Calculated properties

formula & symmetry & case & functional & median free path of the heat carriers [nm] & median group velocity of heat-carrying phonons [km/s] & median phonon lifetime (heat-carrying modes) [ps] \\
\hline
vacancy-ordered double perovskite Cl$_{6}$Cs$_{2}$Sn & Fm$\bar{3}$m, no. 225 & 300 K & r²SCAN+rVV10 & 11 & 1.4 & 6.4 \\
tetragonal Ag$_{2}$MgSe$_{4}$Si & I$\bar{4}$2m, no. 121 & 300 K & r²SCAN+rVV10 & 3.5 & 1.6 & 1.8 \\